DFT results

We ran PBEsol+DMFT on CoWAs$_2$ (space group P6$_3$/mmc, #194) and found that its electronic specific-heat coefficient γ is 6.448 mJ/(mol K²).
We ran PBEsol+DMFT on TaCo$_3$ (space group P6$_3$/mmc, #194) and found that its electronic specific-heat coefficient γ is 10.560 mJ/(mol K²).
We ran PBEsol+DMFT on Mn$_3$B$_4$ (space group C2/m, #12) and found that its electronic specific-heat coefficient γ is 100.80 mJ/(mol K²).
We ran PBEsol+DMFT on NiPdZn$_2$As$_2$ (space group P-4m2, #115) and found that its electronic specific-heat coefficient γ is 5.310 mJ/(mol K²).
We ran PBEsol+DMFT on TiAuZnAl (space group P2/m) and found that its electronic specific-heat coefficient γ is 6.108 mJ/(mol K²).
We ran PBEsol+DMFT on TiVSn$_2$S$_8$ (space group P-3m1, #164) (-2.4% biaxial strain parallel to (0001)) and found that its electronic specific-heat coefficient γ is 30.47 mJ/(mol K²).
We ran PBEsol+DMFT on NbSi (space group Cmcm) and found that its electronic specific-heat coefficient γ is 2.976 mJ/(mol K²).
We ran PBEsol+DMFT on Zr$_2$CoNi (space group P2$_1$/m, #11) and found that its electronic specific-heat coefficient γ is 9.656 mJ/(mol K²).
We ran PBEsol+DMFT on ScTa$_2$Ru (space group Immm, #71) and found that its electronic specific-heat coefficient γ is 6.996 mJ/(mol K²).
When the (100) surface of YRhPO (space group P4/nmm) (5.9 Å film) is calculated with PBEsol+DMFT, the electronic specific-heat coefficient γ is 5.932 mJ/(mol K²).
When ordered NiWS$_{1.5}$Se$_{2.5}$ (space group P3m1, #156) (using the Sn$_2$W$_2$S$_3$Se$_5$ cell parameters) is calculated with PBEsol+DMFT, the electronic specific-heat coefficient γ is 5.526 mJ/(mol K²).
We ran PBEsol+DMFT on Ni$_3$AgAl$_4$ (space group P4/mmm, #123) and found that its electronic specific-heat coefficient γ is 6.216 mJ/(mol K²).
We ran PBEsol+DMFT on the (110) surface of WMn2Si (space group Fm-3m) (10.1 Å film) and found that its electronic specific-heat coefficient γ is 17.620 mJ/(mol K²).
When Zr$_2$RuZn (space group P4/mmm, #123) is calculated with PBEsol+DMFT, the electronic specific-heat coefficient γ is 4.580 mJ/(mol K²).
We ran PBEsol+DMFT on HfTiNbSn (space group P4mm) and found that its electronic specific-heat coefficient γ is 7.664 mJ/(mol K²).
We ran PBEsol+DMFT on Au4In7Pd (space group P-43m) and found that its electronic specific-heat coefficient γ is 13.02 mJ/(mol K²).